DFT results

Crystal; Symmetry; System; Functional; Remark; Result
Fe0.5Cr0.5B4; Pnnm; random-alloy phase; r2SCAN; -; "mean absolute spin magnetic moment within Cr atomic spheres 0.39 μ_B; mean absolute spin magnetic moment within Fe atomic spheres 0.10 μ_B"
Mg2Al4Si5O18; Cccm; Al on Si's site, site 4a at 0 0 0.25; HSE06; further charges may be stable; "acceptor level (0/-) above Ev 1.14 eV; acceptor level (0/-) below Ec 5.59 eV"
triclinic NbTeO5; P1; -; r2SCAN; -; average electron effective mass 1.20 m0
tetragonal CuAlTi2; P4/mmm; at the lattice parameters of Ti2AlAg; PBEsol; without LO-TO splitting; highest optical phonon frequency at Γ 316 cm^-1
triclinic LiPrW2O8 (lithium praseodymium double tungstate); P-1; -; r2SCAN; -; "modulus of rigidity 40.6 GPa; Young's modulus (Y) 105 GPa; ν 0.29; mass density 6.76 g/cc; bulk modulus B 79.2 GPa; universal elastic anisotropy index 0.61"
monoclinic RhNaF4; P2_1/c; -; r2SCAN; -; average electron effective mass 3.00 m0
Zr2NiRuBi2; I-42d; at 600 K; r2SCAN; -; "phonon thermal conductivity 4.9 W m⁻¹ K⁻¹; lattice thermal conductivity κ_pure of isotopically pure material 4.9 W m⁻¹ K⁻¹; κ_lat (grain size 100 nm) 3.5 W m⁻¹ K⁻¹; phononic thermal diffusivity 2.5 mm²/s; volumetric specific heat at constant volume 1.94 MJ/(m³ K); Cv-weighted anharmonic phonon linewidth as % of frequency 1.3"
orthorhombic FeMnB; Cmcm; -; r2SCAN; -; "C11 313 GPa; C12 124 GPa; C13 137 GPa; C22 364 GPa; C23 112 GPa; C33 383 GPa"
Ca3Cr2O8; C2; -; r²SCAN+U; without LO-TO splitting; highest optical phonon frequency at Γ 879 cm^-1
tetragonal VRh2Si; I4/mmm; -; r2SCAN; -; "Rh–Si nearest-neighbor distance 2.61 angstrom; Rh–V nearest-neighbor distance 2.61 angstrom"
AlRuF6; R-3; -; r2SCAN; -; "Vzz(Al) -0.172 ×10²¹ V/m²; EFG asymmetry parameter η at the Al site 0.00; magnitude of the Al quadrupole coupling constant 0.610 MHz; position of the highest-frequency peak in the aluminum NQR spectrum 0.183 MHz; Vzz(Ru) 20.3 ×10²¹ V/m²; EFG asymmetry parameter η at the Ru site 0.00"
monoclinic Ir2La3O; C2/c; (110) slab; RPBE; -; "energy of carbon adsorption with the revised Perdew–Burke–Ernzerhof (RPBE) functional 2.33 eV; *CH3 adsorption energy ΔE from RPBE 0.52 eV; C adsorption energy minus CH3 adsorption energy (RPBE) 1.81 eV"
cubic Rh6Y2BC; Fm-3m; -; r2SCAN; -; "Fermi-level DOS projected onto Y 4d orbitals (per eV per Y atom) 0.044; Fermi-level DOS projected onto Rh 4d orbitals (per eV per Rh atom) 1.02; Fermi-level DOS projected onto B 2p orbitals (per eV per B atom) 0.020; Fermi-level DOS projected onto C 2p orbitals (per eV per C atom) 0.018"
largely disordered LaW on amorphous HfO2 with 4.5 O/nm² between them; -; -; r²SCAN with HSE06 band edges; "a learned potential made the glass; doubtful"; Schottky barrier to the valence band 4.632 eV
tetragonal YLa2P2; P4/mbm; -; r²SCAN+rVV10; -; "d ln μ/d ln V of the magnetic moment μ 3.81; bulk modulus B 74.3 GPa"
tetragonal Al5Cu4Ni; P4/mmm; -; mBEEF; -; density of states within about 0.2 eV of the Fermi energy 0.216 states/eV per atom
tetragonal TiTa2C3; I4/mmm; -; PBEsol+DMFT; -; "maximum dynamically screened moment of a d shell in the paramagnetic state 0.054 μ_B; largest instantaneous d-electron local moment 1.507 μ_B; m*/m_band 1.034"
YZrFe6B4; Pmmm; -; r2SCAN; -; "Y 4d PDOS per atom integrated over occupied states 2.3; centroid of the occupied Y 4d PDOS (EF = 0) -2.89 eV; Zr 4d PDOS per atom integrated over occupied states 3.0; centroid of the occupied Zr 4d PDOS (EF = 0) -2.94 eV; Fe 3d PDOS per atom integrated over occupied states 6.7; centroid of the occupied Fe 3d PDOS (EF = 0) -2.78 eV"
SrRh4P2; P42/mnm; -; r2SCAN; -; "imaginary part of the interband dielectric function at 3 eV 10; imaginary part of the interband dielectric function at 5 eV 5.5"
Hg4BrCl5I2; Fmm2; -; HSE06+D3(BJ); doubtful: it relaxed to a cell whose proportions differ from the given one's by over 8%; atomic volume 31 Å³ per atom
rhombohedral NpY3K4Se8; R-3m; -; r²SCAN+rVV10; -; "electron mass m* in the basal (ab) plane 0.54 m0; electron effective mass along c 0.78 m0"
rhombohedral HgCa3Cl8; R-3m; -; r²SCAN+rVV10; -; energy separation ΔE to the next valence band 0.00 eV
tetragonal Ir2Ti2Sr; I4/mmm; Ir-193 Mossbauer data; r2SCAN; -; Ir Mössbauer shift δ (w.r.t. Ir metal) 2.90 mm/s
tetragonal Au2Sc2Ca; P4/mbm; -; r2SCAN; -; (ρλ)_max (worst transport axis) 26.9 ×10⁻¹⁶ Ω m²
monoclinic VTa2Mg2O8; C2/c; -; r²SCAN+U; -; "Mg RMS displacement per axis at 298 K 0.076 angstrom; Ta RMS displacement per axis at 298 K 0.060 angstrom; V RMS displacement per axis at 298 K 0.067 angstrom; O RMS displacement per axis at 298 K 0.077 angstrom"
tetragonal Ni7W; I4/mmm; -; PBEsol+DMFT; -; "maximum dynamically screened moment of a d shell in the paramagnetic state 0.258 μ_B; largest instantaneous d-electron local moment 1.043 μ_B; m*/m_band 1.734"
cubic PtTiSi; F-43m; -; r²SCAN+rVV10; doubtful: it includes the strain energy of another functional's geometry; formation energy per atom -1.1 eV per atom
orthorhombic MnBa2S3; Pnma; -; r²SCAN+rVV10 shifted to the HSE06 gap; -; "n∞ 2.23; high-frequency dielectric constant 4.99; index of refraction at 589 nm 2.34; Δn (long-wavelength limit) 0.039; optical birefringence at 589 nm 0.054; V-number 14"
interface between PdGe(001) and Ge(111); -; -; r2SCAN; "an idealized interface; this method failed its lab check"; "Schottky barrier height for electrons, φBn 0.23 eV; Schottky barrier height to p-type material, φBp 0.12 eV"
Ca2LaSbN; P4/mmm; 121Sb Mössbauer spectrum; r2SCAN; -; "Sb isomer shift relative to InSb 1.73 mm/s; e²qQ for Sb -2.69 mm/s; Vzz(Sb) 6.14 ×10²¹ V/m²; EFG asymmetry parameter η at the Sb site 0.00"
orthorhombic Sn4Ag4Ca3; Immm; -; r2SCAN; -; "lightness (L*) 80; a* value 1; b* 8; C* (CIELAB color) 8"
orthorhombic SnSr; Cmcm; (001) slab, half a layer of SnSr termination above SnSr; r2SCAN; -; average surface stress (fxx + fyy)/2 (positive in tension) 0.9 N/m